Calculated properties

[GGA-PBEsol] B2 LuZn: unit cell volume (Z = 1) = 40.39 Å³, volume per atom = 20.19 Å³
[r²SCAN] O6 Sn1 Sr1 Te1 (P312): unit cell volume (9 atoms) = 131.5 Å³, volume per atom = 14.61 Å³